Compound & Symmetry & Method & Remark & Linear electro-optic coefficient r$_{11}$ [pm/V] & Linear electro-optic coefficient r$_{32}$ [pm/V] & Linear electro-optic coefficient r$_{43}$ [pm/V] & Linear electro-optic coefficient r$_{31}$ [pm/V] & Linear electro-optic coefficient r$_{12}$ [pm/V] & Linear electro-optic coefficient r$_{53}$ [pm/V] \\
\hline
InAg$_2$AsS$_4$ & P1, #1 & DFT-r2SCAN & signs depend on the cell's orientation & 11.3 & 7.01 & 6.62 & 5.63 & 5.08 & 4.93 \\